Computed values

BiNi2Mn (P4/mmm, #123); PET-OMat-S (machine-learned potential); bulk modulus 70 GPa
AlZn3Pt4Sr2 (P-4m2, #115); DFT-r2SCAN; bulk modulus 102 GPa